Calculated properties

With PBE0, we obtain for the (F_O–Vac_O) defect complex in bixbyite indium(III) oxide a pairing energy (positive if bound) for F_O[+] + Vac_O[2+] -> (F_O–Vac_O)[3+] of -0.66 eV and a pairing energy (positive if bound) for F_O[+] + Vac_O[+] -> (F_O–Vac_O)[2+] of -0.29 eV.

With r²SCAN, we obtain for the (Al_Si–Cl_C) defect complex in 4H-silicon carbide a pairing energy (positive if bound) for Al_Si[−] + Cl_C[3+] -> (Al_Si–Cl_C)[2+] of 1.97 eV, a pairing energy (positive if bound) for Al_Si[−] + Cl_C[2+] -> (Al_Si–Cl_C)[+] of 1.60 eV, a pairing energy (positive if bound) for Al_Si[−] + Cl_C[+] -> (Al_Si–Cl_C)[0] of 1.31 eV, a pairing energy (positive if bound) for Al_Si[−] + Cl_C[0] -> (Al_Si–Cl_C)[−] of 0.91 eV and a pairing energy (positive if bound) for Al_Si[−] + Cl_C[−] -> (Al_Si–Cl_C)[2−] of 0.62 eV.

Calculations on the (Vac_Ga–Hᵢ) defect complex in β-gallium(III) oxide with HSE (remark: v_Ga–H_i can rearrange into a lower defect; the host may rearrange around v_Ga(-2); v_Ga can rearrange into a lower defect) yield a pairing energy (positive if bound) for Vac_Ga[2−] + Hᵢ[+] -> (Vac_Ga–Hᵢ)[−] of 2.30 eV.

With r²SCAN, we obtain for the (Ca_Zr–Ca_Zr) defect complex in monoclinic zirconium dioxide [P2₁/c, No. 14] (remark: the host may rearrange around Ca_Zr–Ca_Zr(-2); the host may rearrange around Ca_Zr(0)) a pairing energy (positive if bound) for Ca_Zr[2−] + Ca_Zr[0] -> (Ca_Zr–Ca_Zr)[2−] of 0.80 eV.

Calculations on the (N_O–P_Si) defect complex in hafnon (hafnium silicate) with PBE0 (remark: N_O–P_Si(+6) may not be converged; the host may rearrange around N_O–P_Si(+6); N_O(+5) may not be converged; the host may rearrange around N_O(+5)) yield a pairing energy (positive if bound) for N_O[5+] + P_Si[+] -> (N_O–P_Si)[6+] of -1.40 eV.

With PBE0, we obtain for the (S_O–Fᵢ) defect complex in monoclinic hafnia (remark: S_O–F_i can rearrange into a lower defect; F_i can rearrange into a lower defect) a pairing energy (positive if bound) for S_O[2+] + Fᵢ[−] -> (S_O–Fᵢ)[+] of 1.96 eV and a pairing energy (positive if bound) for S_O[0] + Fᵢ[−] -> (S_O–Fᵢ)[−] of 0.53 eV.

With HSE, we obtain for the (As_Si–Ge_Si) defect complex in diamond cubic silicon [Fd3̄m, No. 227] a pairing energy (positive if bound) for As_Si[+] + Ge_Si[0] -> (As_Si–Ge_Si)[+] of 0.01 eV.

With HSE, we obtain for S on O's site next to interstitial O in α-quartz SiO2 [P3221] (remark: S_O–O_i(+2) has rearranged away from the named sites; the host may rearrange around S_O–O_i(+2)) a pairing energy (positive if bound) for S_O[+] + Oᵢ[+] -> (S_O–Oᵢ)[2+] of 3.33 eV.